crystal  symmetry  system  experiment  theory  remark  result
InGeF₇  P2₁  -  -  r2SCAN meta-GGA  -  energy above the ground-state hull 0.0 meV per atom; E_coh 4.07 eV atom⁻¹; mass density 4.84 g/cm³
C₁₃H₁₄O₃  P1̄  -  -  HSE06 hybrid DFT  -  calculated minimum direct band gap 4.15 eV; calculated band-gap energy (incl. SOC) 4.13 eV
KBaBiI₆  P312  -  -  DFT (PBEsol)  -  average high-frequency dielectric constant 4.002; long-wavelength index of refraction (isotropic average) 2.000; optical anisotropy Δn (n_e − n_o) -0.064
CsHg₂  Imma  -  -  r2SCAN meta-GGA  -  N(E_F) with SOC 0.64 per eV per atom
CaLa8Ir4  C2/m  -  -  r2SCAN meta-GGA  -  elastic stiffness constant C44 18.4 GPa; elastic stiffness constant C55 9.3 GPa; elastic stiffness constant C66 12.2 GPa; elastic stiffness constant C15 1.8 GPa; elastic stiffness constant C25 7.2 GPa; elastic stiffness constant C35 3.0 GPa
Sr₂LaYAg₂Se₆  Cm  keeping the Sr₂YLuAg₂Se₆ lattice  -  r2SCAN meta-GGA  doubtful  average high-frequency dielectric constant 6.913; long-wavelength index of refraction (isotropic average) 2.629
ScAlTe₃  Cmc2₁  -  -  rev-vdW-DF2  -  calculated energy gap 0.59 eV
Al(001) on a LaB₆(111) (calcium hexaboride type) substrate  -  -  -  r²SCAN+rVV10  -  work of separation 1.54 J/m²; work of adhesion W_ad (at most 2γ_metal) 1.54 J/m²; Young–Dupré contact angle 73 degrees; metal–substrate distance 1.85 Å
Sc₁₀Al₃Sb₃  P6̄2m  -  -  r2SCAN meta-GGA  -  net magnetization 0.05 μB/atom
TiRhPtSn  I4̄m2  -  -  r2SCAN meta-GGA  -  tin electric field gradient (V_zz) 8.75 ×10²¹ V/m²; EFG asymmetry (Sn) 0.00
F-43m GaN(110) on P31c Si3N4(10-10)  -  -  the interface of GaN with Si3N4: conduction band offset 2.5 eV (Si3N4's edge is the higher, MBE film, in situ XPS); the interface of Si3N4 with GaN: valence band offset 0.5 eV (Si3N4's edge is the higher)  r²SCAN+rVV10 with HSE06 band edges  -  E_v(film) - E_v(substrate) 0.43 eV; E_c(film) - E_c(substrate) -2.71 eV
SrPbSSe  R3m  -  -  DFT (PBEsol)  without LO-TO splitting  maximum zone-center phonon frequency (no LO-TO splitting) 203 cm^-1
CuAu-ordered Ga₂SbAs  -  -  -  r2SCAN meta-GGA  -  hole Fröhlich polaron binding energy 2 meV; Fröhlich polaron binding energy E_p (electron) 1 meV
SrNiPt  P6₃/mmc  -  -  r2SCAN meta-GGA  -  absorptive part of the interband relative permittivity at 3 eV 12; absorptive part of the interband relative permittivity at 5 eV 5.4
HfMnCo₂  P4/mmm  -  -  r2SCAN meta-GGA  -  size of the spin moment per hafnium atom with spin-orbit interaction included 0.31 μ_B; size of the spin moment per manganese atom with spin-orbit interaction included 3.51 μ_B; size of the spin moment per cobalt atom with spin-orbit interaction included 1.22 μ_B; net spin moment with SOC 5.11 μB per formula unit
LuMgAg  P6̄2m  -  -  r2SCAN meta-GGA  -  calculated energy gap 0.00 eV
Cs₂ZrSb₂  Ibam  -  -  HSE06 hybrid DFT  -  calculated minimum direct band gap 0.86 eV; calculated band-gap energy (incl. SOC) 0.78 eV; calculated direct band gap with SOC 0.84 eV
Nb₂Pd₃Ag  P4mm  -  -  r2SCAN meta-GGA  -  cell volume per atom 16.2 A^3/atom
Rb₃VSe₄  I4̄3m  -  -  DFT-LDA  -  minimum optical phonon frequency ω_min at the Γ point (imaginary modes negative) 45.14 cm^-1
Cs2RbGe2Br7  C2/m  Rb on Cs's site, in equilibrium with the phases into which the crystal would decompose  -  r²SCAN+rVV10 with HSE06 band edges  -  formation energy in the 0 charge state with the Fermi level at the valence band maximum 0.12 eV
F-43m AlSb(110) on I-42d AgInSe2(110), fit 2  -  -  -  HSE06 hybrid DFT  not checked against measurements  E_v(film) - E_v(substrate) 0.93 eV; E_c(film) - E_c(substrate) 1.60 eV
Cu2AlCrO4  P-3m1  -  -  r²SCAN+U  -  rms displacement of Cu along c at 298 K 0.056 Å; 298 K rms displacement ⟨u_⊥c²⟩^(1/2) of copper atoms 0.106 Å; rms displacement of Al along c at 298 K 0.065 Å; 298 K rms displacement ⟨u_⊥c²⟩^(1/2) of aluminum atoms 0.058 Å; rms displacement of Cr along c at 298 K 0.059 Å; 298 K rms displacement ⟨u_⊥c²⟩^(1/2) of chromium atoms 0.057 Å
Cs₃TlF₄  R3m  (0001)-plane biaxial strain: -1%  -  HSE06 hybrid DFT  without LO-TO splitting  maximum zone-center phonon frequency (no LO-TO splitting) 200 cm^-1
LaMg₂Zn₂  C2/m  -  -  BEEF-vdW  -  heat of formation -0.19 eV atom⁻¹
Ba₃In₂P₄  C2/c  -  -  AMSET without the carriers' screening of phonons (r²SCAN's bands fitted to HSE06's, with spin-orbit coupling)  -  fraction of hole scattering due to polar phonons in the pure crystal at 600 K 98 %; p-type power factor anisotropy at 600 K (AMSET, best-axis peak over worst-axis value at the same doping) 2.8; p-type PF_max (AMSET, best axis, 600 K) 5.6 μW/(cm K²); AMSET electrical conductivity at 600 K for a hole concentration of 10¹⁹ cm⁻³ 17 S/cm; μ_h (p = 10¹⁹ cm⁻³, 600 K, AMSET) 11 cm2/V·s
SbTe2  Cmce  -  -  r²SCAN+rVV10  -  antimony electric field gradient (V_zz) -7.69 ×10²¹ V/m²; EFG asymmetry (Sb) 0.84; absolute value of eQV_zz/h at the antimony nucleus 101 MHz; max. NQR freq. (Sb) 27.4 MHz; tellurium electric field gradient (V_zz) -24.7 ×10²¹ V/m²; EFG asymmetry (Te) 0.24
Rh₂TiIn  Fm3̄m  -  -  r2SCAN meta-GGA  -  NN Rh–In separation 2.72 Å; NN Rh–Ti separation 2.72 Å
Mo₃NiB₃  Cmcm  -  -  r2SCAN meta-GGA  -  abs. cross section per particle volume (small sphere in water, 400–700 nm) 12 μm²/μm³; abs. cross section per particle volume (small sphere in water, 700–1350 nm) 3.8 μm²/μm³
Ti₅Ga  Cmmm  +3% strain applied along the [001] axis  -  r2SCAN meta-GGA  -  density of states N(E) averaged over approximately E_F ± 0.2 eV 1.232 states/eV per atom
CsIn2WF8  P-1  -  -  r²SCAN+U shifted to the HSE06 gap  -  refractive index n (λ → ∞) 2.65; optical dielectric constant 7.03; index of refraction at 589 nm 1.49; double refraction at long wavelengths 2.240; birefringence at 589 nm 1.013; direct optical absorption onset E_onset at 1 μm⁻¹ 0.87 eV
YAuSb  P3m1  -  -  r²SCAN+rVV10  -  yttrium electric field gradient (V_zz) 3.49 ×10²¹ V/m²; EFG asymmetry (Y) 0.00; antimony electric field gradient (V_zz) -4.00 ×10²¹ V/m²; EFG asymmetry (Sb) 0.00; absolute value of eQV_zz/h at the antimony nucleus 52.5 MHz; max. NQR freq. (Sb) 15.8 MHz
HfZr₅In₆  Immm  -  -  r2SCAN meta-GGA  -  absorptive part of the interband relative permittivity at 3 eV 16; absorptive part of the interband relative permittivity at 5 eV 13